First-principles data

| crystal | space group | theory | remark | alloy formation enthalpy from the P4/nmm parent compounds SbH4Br and SbH4I [meV per atom] |
|---|---|---|---|---|
| Sb2H8IBr | P4mm, No. 99 | LAK | doubtful: it includes the strain energy of another functional's geometry | 5.401 |